Computed values

crystal	symmetry	method	result
NaCl-type lanthanum mononitride	-	rev-vdW-DF2	unit cell volume 147.4 Å³; number of formula units Z 4
BaSr2ZnTe4	P2/m	DFT (PBEsol)	conventional cell volume 280.8 Å³; number of atoms in the cell 8
CoCu6	R-3, no. 148	MACE-MPA-0 (machine-learned potential)	cell volume V (hexagonal axes) 249.5 Å³; number of atoms in the cell 21; volume per atom 11.88 Å³
NbVC	P3m1, no. 156	r2SCAN meta-GGA	unit-cell volume 37.49 Å³; number of atoms in the cell 3
RbSb2O3Br	Fmm2, no. 42	r2SCAN meta-GGA	volume of the conventional unit cell 705.0 Å³; number of formula units Z 4
Co2NbTe6	C2/m	r2SCAN+rVV10	unit cell volume (18 atoms) 452.9 Å³
zinc aluminum telluride	I-42m, no. 121	r2SCAN meta-GGA	conventional cell volume 432.9 Å³; number of formula units Z 2
K2AuP	Cmcm	DFT (PBE)	cell volume V (16 atoms) 466.1 Å³
TlScSe2	R-3m, no. 166	HSE06+D3	cell volume V (hexagonal axes, 12 atoms) 296.0 Å³; volume per atom 24.67 Å³
Li8TiO6	P63cm, no. 185	r2SCAN meta-GGA	volume of the unit cell (30 atoms) 283.2 Å³
Pd2PtNi5	Cmmm	MACE-MPA-0 (machine-learned potential)	unit cell volume 204.2 Å³; number of formula units Z 2
SrCaTi2O6	I-42m, no. 121	rigid-ion Morse (force field)	volume of the conventional unit cell 234.0 Å³; number of atoms in the cell 20
Zn2AlCr3Te8	R-3m, no. 166	r2SCAN meta-GGA	volume of the conventional unit cell (hexagonal axes, 42 atoms) 1123 Å³; volume per atom 26.74 Å³
YTiNi	P4/nmm	r2SCAN meta-GGA	volume of the conventional unit cell (Z = 2) 116.2 Å³
CsCoO2	Pna21, no. 33	r2SCAN+U	conventional cell volume 288.8 Å³; number of formula units Z 4; volume per atom 18.05 Å³
CaNi2Si2	I4/mmm	MACE-MPA-0 (machine-learned potential)	volume of the conventional unit cell 155.0 Å³; number of formula units Z 2; volume per atom 15.50 Å³
Sr2Sn4Sb3As	Cm, no. 8	r2SCAN meta-GGA	conventional cell volume 632.2 Å³; number of atoms in the cell 20
Y2Nb2C3	C2/m, no. 12	r2SCAN meta-GGA	conventional cell volume (Z = 2) 219.8 Å³
Y7Ni2Te2	Imm2, no. 44	PET-OMat-S (machine-learned potential)	unit cell volume (Z = 2) 582.2 Å³
Sr2Al3Ge	R-3m	MACE-MPA-0 (machine-learned potential)	unit cell volume (hexagonal axes, Z = 3) 420.6 Å³
SnGe6Si	Cm, no. 8	GFN1-xTB (tight binding)	volume of the conventional unit cell 398.8 Å³; number of formula units Z 2; volume per atom 24.92 Å³
CsCuAuBr6	P1, no. 1	r2SCAN+rVV10	unit cell volume 291.9 Å³; number of atoms in the cell 9; volume per atom 32.43 Å³
clathrate-I Ba4Au3Ge20	-	revTPSS	cell volume V 1256 Å³; number of formula units Z 2; volume per atom 23.26 Å³
Sr4MgAsP7	Cm	r2SCAN meta-GGA	unit cell volume 653.0 Å³; number of atoms in the cell 26
SrAgSeBr	P4/nmm, no. 129	DFT (PBEsol)	cell volume (Z = 2) 201.0 Å³; volume per atom 25.12 Å³
Cd2SiGeO6	R3, no. 146	MACE-MPA-0+D3(BJ) (machine-learned potential)	cell volume V (hexagonal axes) 330.8 Å³; number of formula units Z 3
ZnGeO2	Cmc21	rev-vdW-DF2	cell volume V (16 atoms) 190.5 Å³
SrBi2Ti2Nb2O12	P-4m2, no. 115	r2SCAN meta-GGA	cell volume 245.7 Å³; number of formula units Z 1
Sc2HfRh2	P-3m1, no. 164	DFT (PBEsol)	unit cell volume 96.13 Å³; number of atoms in the cell 5
TaCo3Ir	Cmmm, no. 65	r2SCAN meta-GGA	conventional cell volume 254.0 Å³; number of formula units Z 4; volume per atom 12.70 Å³
Hf8Zr4Al3Ga	Fmm2, no. 42	PET-OMat-S (machine-learned potential)	conventional cell volume 1345 Å³; number of formula units Z 4
YScGaN3	Cmmm, no. 65	PET-OMat-S (machine-learned potential)	unit cell volume 296.2 Å³; number of atoms in the cell 24